DFT results

Formula & Symmetry & Theory & Result \\
\hline
CaCeBi$_{2}$O$_{6}$ & Cm & r²SCAN & volume of the unit cell 305.2 Å³; number of atoms in the cell 20; volume per atom 15.26 Å³ \\
MgSiSb$_{2}$ & R$\bar{3}$m & PBEsol & volume of the unit cell (hexagonal axes) 282.2 Å³; number of atoms in the cell 12 \\
GeSiO4 & C2/m & MACE-MPA-0 (machine-learned potential) & volume of the unit cell 426.3 Å³; number of formula units Z 8; volume per atom 8.881 Å³ \\
Ni$_{5}$Sn$_{2}$ & P4/mmm & PBEsol & volume of the unit cell 96.36 Å³; number of formula units Z 1 \\